Calculated properties

Sr5Ga2 (C2/c)
functional: r2SCAN meta-GGA
volume of the conventional unit cell (Z = 4): 1137 Å³

PtAl (P3m1)
functional: DFT (PBE)
unit cell volume (Z = 4): 123.9 Å³

HfGe (Pnma)
functional: optB88-vdW
unit cell volume: 150.7 Å³
number of formula units Z: 4

Zn2GeSiN4 (Pc)
functional: DFT (PBE)
unit cell volume: 178.7 Å³
number of formula units Z: 2
volume per atom: 11.17 Å³

YZr3Co8 (R3m)
functional: r2SCAN meta-GGA
volume of the unit cell (hexagonal axes, 36 atoms): 513.4 Å³

Hf2Zr2C3P (R-3m)
functional: DFT (PBEsol)
cell volume V (hexagonal axes): 329.8 Å³
number of atoms in the cell: 24

Fr5O6At (C2/m)
functional: r²SCAN+rVV10
unit cell volume (24 atoms): 591.8 Å³
volume per atom: 24.66 Å³

ZB InP
functional: PBE+D3(BJ)
conventional cell volume (Z = 4): 207.6 Å³
volume per atom: 25.95 Å³

VAs (Cmcm)
functional: r2SCAN meta-GGA
unit-cell volume: 130.9 Å³
number of atoms in the cell: 8

AlVO4 (Cmcm)
functional: r2SCAN meta-GGA
unit cell volume: 258.1 Å³
number of atoms in the cell: 24

WSnS3Te (P-6m2)
functional: PBE+D3(BJ)
cell volume V: 252.9 Å³
number of formula units Z: 2

Ti5Ga4 (P63/mcm)
functional: r2SCAN meta-GGA
conventional cell volume (18 atoms): 288.0 Å³

MoNiSi (F-43m)
functional: r2SCAN meta-GGA
unit cell volume: 173.9 Å³
number of atoms in the cell: 12

Zr4Ag3AuZn8 (Imm2)
functional: PET-OMAD-S (machine-learned potential)
unit cell volume (Z = 2): 527.8 Å³

Zr2RhIn8 (P4/mmm)
functional: r2SCAN meta-GGA
unit-cell volume: 240.9 Å³
number of atoms in the cell: 11

Zr3TiSe8 (Imm2)
functional: r2SCAN meta-GGA
unit cell volume: 1238 Å³
number of formula units Z: 4

NbCoSi (F-43m)
functional: DFT-LDA
unit-cell volume (Z = 4): 169.3 Å³

VW8Mo4 (R-3m)
functional: DFT (PBEsol)
cell volume (hexagonal axes, 39 atoms): 599.1 Å³

W5MoN6 (Imm2)
functional: PET-OMAD-S (machine-learned potential)
cell volume (Z = 2): 241.6 Å³

KCuHgI4 (I-4)
functional: r²SCAN+rVV10
unit cell volume (Z = 2): 514.8 Å³

MgCd3S3Se (P3m1)
functional: optB88-vdW
unit cell volume: 210.0 Å³
number of atoms in the cell: 8

CsPrS2 (P6_3/mmc)
functional: DFT (PBE)
unit cell volume: 257.4 Å³
number of atoms in the cell: 8

HfWCSn (R3m)
functional: DFT (PBEsol)
conventional cell volume (hexagonal axes): 189.5 Å³
number of atoms in the cell: 12

SrCaRu2O6 (I-42m)
functional: DFT-LDA
volume of the unit cell: 225.6 Å³
number of formula units Z: 2
volume per atom: 11.28 Å³

InSe3 (P1)
functional: r²SCAN+rVV10
unit cell volume: 232.0 Å³
number of formula units Z: 2

SbTe3 (Cmcm)
functional: DFT-LDA
unit cell volume (16 atoms): 475.3 Å³
volume per atom: 29.71 Å³

Ni3Cu7 (C2/m)
functional: EAM (force field)
cell volume V (Z = 2): 234.4 Å³

Ti3SbN (C2/m)
functional: r2SCAN meta-GGA
volume of the unit cell: 303.4 Å³
number of atoms in the cell: 20

PbSn2O4 (P4_2/mbc)
functional: r2SCAN meta-GGA
unit cell volume (Z = 4): 502.0 Å³

Mn5TaW2O12 (P1)
functional: r²SCAN+U
cell volume: 224.2 Å³
number of formula units Z: 1

TiCuSi (P-62m)
functional: DFT (PBE)
unit-cell volume (Z = 3): 124.7 Å³
volume per atom: 13.86 Å³

La2Fe5Ni12 (R32)
functional: r2SCAN meta-GGA
unit cell volume (hexagonal axes, 57 atoms): 751.8 Å³